r²SCAN gives Pt2Cu2Ge (R-3m) a mean Bader basin volume (Pt) of 17.8 Å³, a mean Bader basin volume (Cu) of 10.8 Å³ and a mean Bader basin volume (Ge) of 11.6 Å³.
r²SCAN+rVV10 gives K2TiI4Cl2 (C2/m) an electrons per atom (filled shells, K 3p) of 6.0, a band centre from the valence band top (filled shells, K 3p) of -13.19 eV, an electrons per atom (filled shells, Ti 3d) of 2.5, a band centre from the valence band top (filled shells, Ti 3d) of -2.89 eV, an electrons per atom (filled shells, I 5p) of 5.4 and a band centre from the valence band top (filled shells, I 5p) of -1.60 eV.